Simulation summary

In2Al3AsBi4 (space group R3m); LDA; density of electronic states g(E) within roughly 0.2 eV on either side of the Fermi level: 0.063 states/eV per atom
YCo2Zn (space group R3m); PBEsol; density of electronic states g(E) within roughly 0.2 eV on either side of the Fermi level: 1.007 states/eV per atom; mean Fermi velocity ⟨vF⟩: 2.310 10⁵ m/s; DOS spin polarization near EF: -37.08 %; VRH shear modulus G: 46.86 GPa; E_VRH: 121.8 GPa; elastic tensor component C11: 203.2 GPa
MnAu6Ag2 (space group C2/m), ε_biax = -1.2% in the (100) plane; PBEsol; density of electronic states g(E) within roughly 0.2 eV on either side of the Fermi level: 0.298 states/eV per atom; DOS spin polarization near EF: -3.59 %; highest spin moment of any atom: 4.056 μB; elastic strain energy: 2.788 meV/atom; mean in-plane stress σ∥ (positive = tensile): -2.162 GPa
hexagonal WC, under uniaxial strain of +3% in the [11-20] direction; HSE06; density of electronic states g(E) within roughly 0.2 eV on either side of the Fermi level: 0.092 states/eV per atom; elastic strain energy: 19.19 meV/atom; axial stress under uniaxial loading (tensile positive): 18.73 GPa
Ti3Cu2 (space group I4/mmm); HSE06; density of electronic states g(E) within roughly 0.2 eV on either side of the Fermi level: 0.770 states/eV per atom
La2Ni3Sn (space group P-6m2); r²SCAN+SOC; density of electronic states g(E) within roughly 0.2 eV on either side of the Fermi level: 0.765 states/eV per atom
TiIrO4(100) surface (space group Pmn21), 9.2 Å thick film; LDA; density of electronic states g(E) within roughly 0.2 eV on either side of the Fermi level: 0.490 states/eV per atom
NbW2S6 (space group Cm); r²SCAN+rVV10; density of electronic states g(E) within roughly 0.2 eV on either side of the Fermi level: 0.307 states/eV per atom
Hf2VW (space group Fm-3m); r2SCAN (remark: doubtful); density of electronic states g(E) within roughly 0.2 eV on either side of the Fermi level: 1.101 states/eV per atom; highest spin moment of any atom: 2.441 μB
UNiSb2 (space group P4/nmm); PBEsol+SOC (remark: not the ground state); density of electronic states g(E) within roughly 0.2 eV on either side of the Fermi level: 1.453 states/eV per atom; highest spin moment of any atom: 1.263 μB; largest single-atom μ_orb (magnitude): 2.098 μB
Zr2TiMoSe8 (space group C2/m), sheet, layer count 2; r²SCAN+rVV10; density of electronic states g(E) within roughly 0.2 eV on either side of the Fermi level: 0.496 states/eV per atom
TaNb2W8 (space group C2/m), (001) surface, 20.6 Å film; r²SCAN+SOC; density of electronic states g(E) within roughly 0.2 eV on either side of the Fermi level: 0.559 states/eV per atom
CoNi5(110) surface (space group P4/mmm), 5.2 Å thick film; r²SCAN+SOC (remark: doubtful); density of electronic states g(E) within roughly 0.2 eV on either side of the Fermi level: 1.245 states/eV per atom
MnNi2Al3(110) surface (space group P4/mmm), 4.0 Å thick film; r2SCAN; density of electronic states g(E) within roughly 0.2 eV on either side of the Fermi level: 0.487 states/eV per atom; DOS spin polarization near EF: -12.89 %; highest spin moment of any atom: 3.640 μB
LiPd2Si (space group Fm-3m); SCAN; density of electronic states g(E) within roughly 0.2 eV on either side of the Fermi level: 0.395 states/eV per atom; mean Fermi velocity ⟨vF⟩: 8.077 10⁵ m/s
SnPb4Ge5 (space group R3m); AM05; density of electronic states g(E) within roughly 0.2 eV on either side of the Fermi level: 0.143 states/eV per atom
Ti2NiAl (space group I4/mmm); HSE06; density of electronic states g(E) within roughly 0.2 eV on either side of the Fermi level: 0.652 states/eV per atom
CoAl2Ga2 (space group C2/m); r2SCAN; density of electronic states g(E) within roughly 0.2 eV on either side of the Fermi level: 0.329 states/eV per atom
Ru3PtNiAl5 (space group P4mm), [001], [100] shear strain component = +4.5%; HSE06; density of electronic states g(E) within roughly 0.2 eV on either side of the Fermi level: 0.220 states/eV per atom; elastic strain energy: 9.235 meV/atom; shear stress component: 5.023 GPa
HfZr3Mo2Si4 (space group Amm2), ε_biax = -1% in the (001) plane; PBEsol; density of electronic states g(E) within roughly 0.2 eV on either side of the Fermi level: 0.340 states/eV per atom; elastic strain energy: 3.600 meV/atom; mean in-plane stress σ∥ (positive = tensile): -3.572 GPa
MnIr2Ge (space group Fm-3m), fixed ZnIr2Ge cell; PBEsol; density of electronic states g(E) within roughly 0.2 eV on either side of the Fermi level: 0.593 states/eV per atom; mean Fermi velocity ⟨vF⟩: 3.234 10⁵ m/s; DOS spin polarization near EF: 10.94 %; elastic tensor component C11: 203.9 GPa; elastic tensor component C12: 291.1 GPa; elastic tensor component C44: 106.7 GPa
PbSnCdSe3 (space group I4mm); PBEsol+SOC; density of electronic states g(E) within roughly 0.2 eV on either side of the Fermi level: 0.080 states/eV per atom
MgInVCl6 (space group P312); mBEEF; density of electronic states g(E) within roughly 0.2 eV on either side of the Fermi level: 0.470 states/eV per atom; DOS spin polarization near EF: 98.77 %; highest spin moment of any atom: 2.178 μB
Ru3PtGa4 (space group R-3m); PBEsol; density of electronic states g(E) within roughly 0.2 eV on either side of the Fermi level: 0.321 states/eV per atom; VRH shear modulus G: 100.3 GPa; E_VRH: 261.7 GPa; elastic tensor component C11: 357.5 GPa; elastic tensor component C12: 158.6 GPa; elastic tensor component C13: 154.4 GPa